Simulation summary

1. PuSc<sub>3</sub>Na<sub>3</sub>S<sub>8</sub> (R-3m, #166): r²SCAN magnetization 0.14 T
2. Zn5SeS4 (I-4m2): HSE calculated minimum direct band gap 3.11 eV
3. Pm-3m ScAl<sub>3</sub> (100) covered by Pm-3m RuAl (110): r2SCAN+rVV10 W<sub>sep</sub> 4.01 J m⁻², shortest film–substrate distance 2.50 Å, V<sub>CPD</sub> 0.37 eV
4. Si<sub>0.071</sub>Sn<sub>0.929</sub>O<sub>2</sub> (P4<sub>2</sub>/mnm, #136), disordered solid solution: r²SCAN ΔE<sub>mix</sub> 29.8 meV/atom, symmetric Margules parameter W 1.348 eV per shared site, calculated density 6.79 g/cm3, relative excess volume V^E/V<sub>Vegard</sub> 0.1 %